DFT results

ScZr3Mn8 [Cm] was studied in r²SCAN (remark: metallic, and in good metals electrons carry most of the heat), where its ratio of bulk modulus to shear modulus equals 1.03, its longitudinal wave velocity equals 5.21 km/s, its transverse sound velocity equals 3.39 km/s, its mean sound velocity vm equals 3.72 km/s, its Debye temperature θD equals 433 K and its minimum lattice contribution to the thermal conductivity equals 1.0 W/m·K.
Within r²SCAN, AgSSe2SrY [Cmcm] is found to have a ratio of bulk modulus to shear modulus of 1.90, a longitudinal wave velocity of 4.13 km/s, a transverse sound velocity of 2.29 km/s, a mean sound velocity vm of 2.56 km/s, a Debye temperature θD of 261 K and a minimum lattice contribution to the thermal conductivity of 0.57 W/m·K.
Within r²SCAN+rVV10, AlCCl4CuO [P-1] is found to have a ratio of bulk modulus to shear modulus of 2.58, a longitudinal wave velocity of 2.79 km/s, a transverse sound velocity of 1.41 km/s, a mean sound velocity vm of 1.58 km/s, a Debye temperature θD of 166 K and a minimum lattice contribution to the thermal conductivity of 0.39 W/m·K.